DFT results

alpha-GeTe in R3m, Li on Ge's site
functional: HSE
(0/−) charge transition level above the VBM: 0.00 eV
(0/−) charge transition level below the CBM: 0.73 eV